Crystal; Symmetry; Functional; Remark; Result
monoclinic ScCr₆GaGe₅; Pm; r2SCAN; -; total magnetic moment per formula unit 0.00 μ_B
trigonal TaCrSiC₃; P3m1; PBEsol; another spin order may be lower; total magnetic moment 1.38 μB per formula unit